Within HSE06+SOC, conduction-band electrons in ordered BiTe0.5S2.5 (space group Cmcm) is found to have a maximum S²σ/τ at room temperature of 17 ×10¹⁰ W/(m K² s), a maximum S²σ/τ at 600 K of 32 ×10¹⁰ W/(m K² s) and a maximum S²σ/τ at 900 K of 48 ×10¹⁰ W/(m K² s).
Within HSE06+SOC, conduction-band electrons in BaSrAg2P2 (space group P-3m1) is found to have a maximum S²σ/τ at room temperature of 22 ×10¹⁰ W/(m K² s), a maximum S²σ/τ at 600 K of 41 ×10¹⁰ W/(m K² s) and a maximum S²σ/τ at 900 K of 61 ×10¹⁰ W/(m K² s).
Within HSE06+SOC, positive charge carriers (holes) in CuGaS2 (space group Pmn21) is found to have a maximum S²σ/τ at room temperature of 7.9 ×10¹⁰ W/(m K² s), a maximum S²σ/τ at 600 K of 16 ×10¹⁰ W/(m K² s) and a maximum S²σ/τ at 900 K of 23 ×10¹⁰ W/(m K² s).
Within HSE06+SOC, positive charge carriers (holes) in KZnAs (space group P63/mmc) is found to have a peak τ-scaled power factor σS²/τ at room temperature under the constraint abs(S) ≥ 100 μV K⁻¹ of 4.4 ×10¹⁰ W/(m K² s) and a peak τ-scaled power factor σS²/τ at 600 K under the constraint abs(S) ≥ 100 μV K⁻¹ of 26 ×10¹⁰ W/(m K² s).
Within r²SCAN+SOC, positive charge carriers (holes) in Sr2GeSe2S2 (space group Ama2) is found to have a maximum S²σ/τ at room temperature of 11 ×10¹⁰ W/(m K² s), a maximum S²σ/τ at 600 K of 17 ×10¹⁰ W/(m K² s) and a maximum S²σ/τ at 900 K of 18 ×10¹⁰ W/(m K² s).
Within HSE06+SOC, holes in Ga2SiTe (space group I-42d) is found to have a maximum S²σ/τ at room temperature of 6.7 ×10¹⁰ W/(m K² s), a maximum S²σ/τ at 600 K of 25 ×10¹⁰ W/(m K² s) and a maximum S²σ/τ at 900 K of 52 ×10¹⁰ W/(m K² s).
Within r²SCAN+SOC, positive charge carriers (holes) in LiTaO3 (space group P-1) is found to have a maximum S²σ/τ at room temperature of 23 ×10¹⁰ W/(m K² s), a maximum S²σ/τ at 600 K of 37 ×10¹⁰ W/(m K² s) and a maximum S²σ/τ at 900 K of 43 ×10¹⁰ W/(m K² s).
Within HSE06+SOC, positive charge carriers (holes) in Th2N2Te (space group I4/mmm) is found to have a peak τ-scaled power factor σS²/τ at room temperature under the constraint abs(S) ≥ 100 μV K⁻¹ of 2.9 ×10¹⁰ W/(m K² s) and a peak τ-scaled power factor σS²/τ at 600 K under the constraint abs(S) ≥ 100 μV K⁻¹ of 23 ×10¹⁰ W/(m K² s).
Electrons in CuHg2InS4 (space group Pmn21) was studied in r²SCAN+SOC (remark: The undoped crystal's own electrons and holes change the coefficient by 10 μV/K or more up to 10¹⁸ per cm³ at 300 K, up to 10¹⁹ at 600 K and up to 10¹⁹ at 900 K, and the second set's often at heavier doping and lower temperature too. Those values hang on the gap, and on giving electrons and holes the same relaxation time. r2SCAN usually makes a gap too narrow. HSE06 gives these bands a gap of 0.73 eV), where its maximum S²σ/τ at room temperature equals 0.63 ×10¹⁰ W/(m K² s), its maximum S²σ/τ at 600 K equals 2.3 ×10¹⁰ W/(m K² s) and its maximum S²σ/τ at 900 K equals 4.8 ×10¹⁰ W/(m K² s).
Within r²SCAN+SOC, conduction-band electrons in BaS3 (space group P-421m) is found to have a maximum S²σ/τ at room temperature of 8.2 ×10¹⁰ W/(m K² s), a maximum S²σ/τ at 600 K of 27 ×10¹⁰ W/(m K² s) and a maximum S²σ/τ at 900 K of 46 ×10¹⁰ W/(m K² s).
Conduction-band electrons in Rb2ZrF6 (space group P-3m1) was studied in HSE06+SOC (remark: The electrons are so heavy that they may hop rather than move in bands, which the calculation assumes), where its maximum S²σ/τ at room temperature equals 7.7 ×10¹⁰ W/(m K² s), its maximum S²σ/τ at 600 K equals 10 ×10¹⁰ W/(m K² s) and its maximum S²σ/τ at 900 K equals 8.9 ×10¹⁰ W/(m K² s).
Conduction-band electrons in La4PdO7 (space group C2/m) was studied in r²SCAN+SOC (remark: The undoped crystal's own electrons and holes change the coefficient by 10 μV/K or more up to 10¹⁸ per cm³ at 600 K and up to 10¹⁹ at 900 K, and the second set's often at heavier doping and lower temperature too. Those values hang on the gap, and on giving electrons and holes the same relaxation time. r2SCAN usually makes a gap too narrow. HSE06 gives these bands a gap of 2.17 eV), where its maximum S²σ/τ at room temperature equals 13 ×10¹⁰ W/(m K² s), its maximum S²σ/τ at 600 K equals 29 ×10¹⁰ W/(m K² s) and its maximum S²σ/τ at 900 K equals 42 ×10¹⁰ W/(m K² s).
Within r²SCAN+SOC, conduction-band electrons in 9R-BaSiO3 is found to have a maximum S²σ/τ at room temperature of 2.9 ×10¹⁰ W/(m K² s), a maximum S²σ/τ at 600 K of 8.2 ×10¹⁰ W/(m K² s) and a maximum S²σ/τ at 900 K of 15 ×10¹⁰ W/(m K² s).
Conduction-band electrons in BaPtF (space group R-3m) was studied in r²SCAN+SOC (remark: The undoped crystal's own electrons and holes change the coefficient by 10 μV/K or more up to 10¹⁸ per cm³ at 600 K and up to 10¹⁹ at 900 K, and the second set's often at heavier doping and lower temperature too. Those values hang on the gap, and on giving electrons and holes the same relaxation time. r2SCAN usually makes a gap too narrow. HSE06 gives these bands a gap of 0.75 eV), where its maximum S²σ/τ at room temperature equals 2.5 ×10¹⁰ W/(m K² s), its maximum S²σ/τ at 600 K equals 6.9 ×10¹⁰ W/(m K² s) and its maximum S²σ/τ at 900 K equals 21 ×10¹⁰ W/(m K² s).
Conduction-band electrons in Bi2WO6 (space group Cmc21) was studied in HSE06+SOC, where its maximum S²σ/τ at room temperature equals 6.7 ×10¹⁰ W/(m K² s), its maximum S²σ/τ at 600 K equals 13 ×10¹⁰ W/(m K² s) and its maximum S²σ/τ at 900 K equals 20 ×10¹⁰ W/(m K² s).
Within r²SCAN+SOC, positive charge carriers (holes) in Ag2SiSe3 (space group Cmc21) (remark: The undoped crystal's own electrons and holes change the coefficient by 10 μV/K or more up to 10¹⁸ per cm³ at 900 K, and the second set's often at heavier doping and lower temperature too. Those values hang on the gap, and on giving electrons and holes the same relaxation time. r2SCAN usually makes a gap too narrow. HSE06 gives these bands a gap of 1.47 eV) is found to have a maximum S²σ/τ at room temperature of 5.9 ×10¹⁰ W/(m K² s), a maximum S²σ/τ at 600 K of 17 ×10¹⁰ W/(m K² s) and a maximum S²σ/τ at 900 K of 30 ×10¹⁰ W/(m K² s).